Computed values

| Formula | Space group | System | Theory | Remark | Result |
|---|---|---|---|---|---|
| Mg₆GeO₈ | Fm3̄m | - | DFT (PBEsol) | - | elastic tensor component C44 121.2 GPa; polycrystalline Poisson's ratio ν (Hill average) 0.205; longitudinal wave velocity of the polycrystalline aggregate 8.598 km s⁻¹; isotropic aggregate V_S 5.235 km s⁻¹; Θ_D (elastic) 802.4 K |
| CuAsTe | P3̄m1 | - | PET-OMat-S (machine-learned potential) | - | elastic tensor component C44 19.46 GPa; polycrystalline Poisson's ratio ν (Hill average) 0.380; longitudinal wave velocity of the polycrystalline aggregate 3.636 km s⁻¹; isotropic aggregate V_S 1.601 km s⁻¹; Θ_D (elastic) 182.7 K |
| RbNa₂ReO₄ | I4̄ | - | MACE-MPA-0 (machine-learned potential) | - | elastic tensor component C44 15.54 GPa; highest phonon frequency at q = 0 for the cell used in the calculation 804.9 1/cm; polycrystalline Poisson's ratio ν (Hill average) 0.310; longitudinal wave velocity of the polycrystalline aggregate 3.557 km s⁻¹; isotropic aggregate V_S 1.865 km s⁻¹; Θ_D (elastic) 240.1 K |
| TiV₃Si₂C₆ | P3m1 | - | MACE-MPA-0 (machine-learned potential) | - | elastic tensor component C44 54.53 GPa; polycrystalline Poisson's ratio ν (Hill average) 0.326; longitudinal wave velocity of the polycrystalline aggregate 7.939 km s⁻¹; isotropic aggregate V_S 4.033 km s⁻¹; Θ_D (elastic) 596.5 K |
| Sc₃InO₆ | P3̄m1 | - | SevenNet-l3i5 (machine-learned potential) | - | elastic tensor component C44 63.57 GPa; polycrystalline Poisson's ratio ν (Hill average) 0.329; longitudinal wave velocity of the polycrystalline aggregate 7.123 km s⁻¹; isotropic aggregate V_S 3.599 km s⁻¹; Θ_D (elastic) 511.9 K |
| Nb₂MoSi₂ | P4/mbm | - | PET-OMat-S (machine-learned potential) | - | elastic tensor component C44 131.7 GPa; polycrystalline Poisson's ratio ν (Hill average) 0.265; longitudinal wave velocity of the polycrystalline aggregate 6.953 km s⁻¹; isotropic aggregate V_S 3.933 km s⁻¹; Θ_D (elastic) 521.7 K |
| Sc₂ZnO₄ | R3m | - | PET-OMat-S (machine-learned potential) | - | elastic tensor component C44 54.51 GPa; polycrystalline Poisson's ratio ν (Hill average) 0.326; longitudinal wave velocity of the polycrystalline aggregate 7.411 km s⁻¹; isotropic aggregate V_S 3.767 km s⁻¹; Θ_D (elastic) 540.2 K |
| FeIr₉Cu₂ | P4/mmm | - | PET-OMat-S (machine-learned potential) | - | elastic tensor component C44 130.2 GPa; polycrystalline Poisson's ratio ν (Hill average) 0.323; longitudinal wave velocity of the polycrystalline aggregate 4.699 km s⁻¹; isotropic aggregate V_S 2.405 km s⁻¹; Θ_D (elastic) 333.3 K |
| RbGaTe₂ | I4/mcm | - | PET-OMAD-S (machine-learned potential) | - | elastic tensor component C44 12.65 GPa; polycrystalline Poisson's ratio ν (Hill average) 0.227; longitudinal wave velocity of the polycrystalline aggregate 2.686 km s⁻¹; isotropic aggregate V_S 1.596 km s⁻¹; Θ_D (elastic) 164.3 K |
| NbCo3 | R-3m | - | MACE-MPA-0 (machine-learned potential) | - | elastic tensor component C44 81.73 GPa; polycrystalline Poisson's ratio ν (Hill average) 0.319; longitudinal wave velocity of the polycrystalline aggregate 6.291 km s⁻¹; isotropic aggregate V_S 3.246 km s⁻¹; Θ_D (elastic) 470.0 K |
| Ti6Ga2N | P-3m1 | - | PET-OMat-S (machine-learned potential) | - | elastic tensor component C44 69.41 GPa; polycrystalline Poisson's ratio ν (Hill average) 0.277; longitudinal wave velocity of the polycrystalline aggregate 6.417 km s⁻¹; isotropic aggregate V_S 3.564 km s⁻¹; Θ_D (elastic) 480.2 K |
| CoNiSn₄ | R3̄m | - | PET-OMat-S (machine-learned potential) | - | elastic tensor component C44 38.85 GPa; polycrystalline Poisson's ratio ν (Hill average) 0.331; longitudinal wave velocity of the polycrystalline aggregate 3.942 km s⁻¹; isotropic aggregate V_S 1.981 km s⁻¹; Θ_D (elastic) 243.1 K |
| Ce₂TiO₆ | P3̄m1 | - | MACE-MPA-0 (machine-learned potential) | - | elastic tensor component C44 109.9 GPa; polycrystalline Poisson's ratio ν (Hill average) 0.344; longitudinal wave velocity of the polycrystalline aggregate 6.597 km s⁻¹; isotropic aggregate V_S 3.215 km s⁻¹; Θ_D (elastic) 467.1 K |
| ScCuSe₂ | P3m1 | - | hybrid DFT (HSE06) | - | elastic tensor component C44 22.84 GPa; polycrystalline Poisson's ratio ν (Hill average) 0.315; longitudinal wave velocity of the polycrystalline aggregate 4.581 km s⁻¹; isotropic aggregate V_S 2.382 km s⁻¹; Θ_D (elastic) 286.6 K |
| Ti4AuIn3 | P4/mmm | - | SevenNet-l3i5 (machine-learned potential) | - | elastic tensor component C44 42.89 GPa; polycrystalline Poisson's ratio ν (Hill average) 0.376; longitudinal wave velocity of the polycrystalline aggregate 4.219 km s⁻¹; isotropic aggregate V_S 1.879 km s⁻¹; Θ_D (elastic) 237.2 K |
| ScPt₂Cd | P4/mmm | on the lattice of ScPt2Zn | MACE-MPA-0 (machine-learned potential) | - | elastic tensor component C44 95.58 GPa; polycrystalline Poisson's ratio ν (Hill average) 0.385 |
| Y8Fe2InGa5 | I4/mmm | - | PET-OMat-S (machine-learned potential) | - | elastic tensor component C44 38.92 GPa; polycrystalline Poisson's ratio ν (Hill average) 0.270; longitudinal wave velocity of the polycrystalline aggregate 4.022 km s⁻¹; isotropic aggregate V_S 2.258 km s⁻¹; Θ_D (elastic) 264.8 K |
| CaTl₂SnSe₄ | I4̄2m | - | BEEF-vdW | - | elastic tensor component C44 -0.10 GPa |
| Sn3Ge12C | P3m1 | - | MACE-MPA-0 (machine-learned potential) | - | elastic tensor component C44 25.33 GPa; polycrystalline Poisson's ratio ν (Hill average) 0.302; Vickers hardness (empirical model) 4.209 GPa; longitudinal wave velocity of the polycrystalline aggregate 4.300 km s⁻¹; isotropic aggregate V_S 2.291 km s⁻¹; Θ_D (elastic) 263.4 K |
| SnSb4Se7 | P-3m1 | - | rev-vdW-DF2 | - | elastic tensor component C44 30.10 GPa; polycrystalline Poisson's ratio ν (Hill average) 0.241 |
| MgHg₄S₄Te | I4̄m2 | - | MACE-MPA-0 (machine-learned potential) | - | elastic tensor component C44 19.65 GPa; polycrystalline Poisson's ratio ν (Hill average) 0.358; longitudinal wave velocity of the polycrystalline aggregate 3.172 km s⁻¹; isotropic aggregate V_S 1.490 km s⁻¹; Θ_D (elastic) 164.3 K |
| TiSiC₂ | P4̄m2 | - | PET-MAD-S 1.6 (machine-learned potential) | - | elastic tensor component C44 87.26 GPa; polycrystalline Poisson's ratio ν (Hill average) 0.311; longitudinal wave velocity of the polycrystalline aggregate 9.168 km s⁻¹; isotropic aggregate V_S 4.801 km s⁻¹; Θ_D (elastic) 704.6 K |
| PbCdSTe | R3m | - | PET-MAD-S 1.6 (machine-learned potential) | - | elastic tensor component C44 11.80 GPa; polycrystalline Poisson's ratio ν (Hill average) 0.397; longitudinal wave velocity of the polycrystalline aggregate 2.222 km s⁻¹; isotropic aggregate V_S 0.918 km s⁻¹; Θ_D (elastic) 96.40 K |
| V₄CrFe₃ | P4/mmm | - | PET-OMat-S (machine-learned potential) | - | elastic tensor component C44 70.84 GPa; polycrystalline Poisson's ratio ν (Hill average) 0.338; longitudinal wave velocity of the polycrystalline aggregate 6.414 km s⁻¹; isotropic aggregate V_S 3.173 km s⁻¹; Θ_D (elastic) 463.4 K |
| CuGaSn₂O₆ | R3 | - | MACE-MPA-0 (machine-learned potential) | - | elastic tensor component C44 37.72 GPa; polycrystalline Poisson's ratio ν (Hill average) 0.348; longitudinal wave velocity of the polycrystalline aggregate 5.747 km s⁻¹; isotropic aggregate V_S 2.774 km s⁻¹; Θ_D (elastic) 408.3 K |
| CoAu₄Ni₂Cu | P4mm | - | PET-OMat-S (machine-learned potential) | - | elastic tensor component C44 78.97 GPa; polycrystalline Poisson's ratio ν (Hill average) 0.378; longitudinal wave velocity of the polycrystalline aggregate 3.751 km s⁻¹; isotropic aggregate V_S 1.659 km s⁻¹; Θ_D (elastic) 228.6 K |
| CaSc₂Ni | P4/mmm | - | MACE-MPA-0 (machine-learned potential) | - | elastic tensor component C44 22.18 GPa; polycrystalline Poisson's ratio ν (Hill average) 0.286; longitudinal wave velocity of the polycrystalline aggregate 4.952 km s⁻¹; isotropic aggregate V_S 2.710 km s⁻¹; Θ_D (elastic) 314.3 K |
| CdNi₄Ga₃ | R3̄m | - | MACE-MPA-0 (machine-learned potential) | - | elastic tensor component C44 29.54 GPa; polycrystalline Poisson's ratio ν (Hill average) 0.395; longitudinal wave velocity of the polycrystalline aggregate 4.397 km s⁻¹; isotropic aggregate V_S 1.829 km s⁻¹; Θ_D (elastic) 260.6 K |
| MgIn₂Te₄ (magnesium indium telluride) | P4̄2m | - | PET-MAD-S 1.6 (machine-learned potential) | - | elastic tensor component C44 18.85 GPa; polycrystalline Poisson's ratio ν (Hill average) 0.274; longitudinal wave velocity of the polycrystalline aggregate 3.042 km s⁻¹; isotropic aggregate V_S 1.697 km s⁻¹; Θ_D (elastic) 170.4 K |
| Mg₂Sc₂Au₂AgZn | P4̄m2 | - | PET-MAD-S 1.6 (machine-learned potential) | - | elastic tensor component C44 45.34 GPa; polycrystalline Poisson's ratio ν (Hill average) 0.340; longitudinal wave velocity of the polycrystalline aggregate 3.823 km s⁻¹; isotropic aggregate V_S 1.884 km s⁻¹; Θ_D (elastic) 238.3 K |
| NiAuIn | F-43m | - | hybrid DFT (HSE06) | - | elastic tensor component C44 12.69 GPa; polycrystalline Poisson's ratio ν (Hill average) 0.431; longitudinal wave velocity of the polycrystalline aggregate 3.363 km s⁻¹; isotropic aggregate V_S 1.170 km s⁻¹; Θ_D (elastic) 150.5 K |
| SrIrSi | P4/nmm | - | MACE-MPA-0 (machine-learned potential) | doubtful: it relaxed to a cell whose proportions differ from the given one's by over 8% | elastic tensor component C44 33.21 GPa; polycrystalline Poisson's ratio ν (Hill average) 0.156; longitudinal wave velocity of the polycrystalline aggregate 3.436 km s⁻¹; isotropic aggregate V_S 2.194 km s⁻¹; Θ_D (elastic) 251.1 K |